{"formula": "Ba2Ca2As2O", "sg": "I4/mmm", "xc": "PBEsol", "elastic Debye temperature [K]": 292.8}
{"formula": "MgYNO", "sg": "Pca21, No. 29", "case": "on the lattice of MgLaNO", "xc": "PBEsol", "elastic Debye temperature [K]": 370.4}
{"formula": "Zr2HgAl", "sg": "I4/mmm, No. 139", "xc": "PET-OMat-S (machine-learned potential)", "elastic Debye temperature [K]": 241.5}
{"formula": "SrCu2Ge", "sg": "R-3m", "xc": "PBEsol", "elastic Debye temperature [K]": 284.7}
{"formula": "Al6NP4As", "sg": "P3m1", "xc": "PBEsol", "elastic Debye temperature [K]": 461.7}
{"formula": "La3In4Ge2", "sg": "C2/m, No. 12", "xc": "PBEsol", "elastic Debye temperature [K]": 251.8}
{"formula": "TiCr5", "sg": "C2/m, No. 12", "xc": "HSE06", "elastic Debye temperature [K]": 506.0}
{"formula": "Cs2CdH4", "sg": "I4/mmm", "xc": "WC", "elastic Debye temperature [K]": 196.6}
{"formula": "Na2BaS2", "sg": "I4/mmm, No. 139", "xc": "BEEF-vdW", "elastic Debye temperature [K]": 192.2}
{"formula": "K2PbSnAs2", "sg": "P3m1, No. 156", "xc": "LDA", "elastic Debye temperature [K]": 201.3}
{"formula": "B27-TiB", "measured": "Debye temperature 662 K (calorimetric, traces of TiB2, low-temperature specific heat)", "xc": "PBEsol", "elastic Debye temperature [K]": 980.9}
{"formula": "Cs2Na2Mg4Sb3As", "sg": "I4mm", "xc": "PBEsol", "elastic Debye temperature [K]": 164.2}